Calculations on B2 NiSi (Pm-3m) with MACE-MPA-0 (machine-learned potential) yield a conventional cell volume (Z = 1) of 22.26 Å³.

Calculations on rhombohedral Ta2WAl3 (R-3m) with rev-vdW-DF2 yield a cell volume (hexagonal axes, 18 atoms) of 288.9 Å³.

Calculations on orthorhombic ScPtGe (Pnma) with r²SCAN yield a unit cell volume (12 atoms) of 208.3 Å³.

With r²SCAN+rVV10, we obtain for orthorhombic Er(OH)Se (Pnma) a unit cell volume (Z = 4) of 253.8 Å³ and a volume per atom of 15.86 Å³.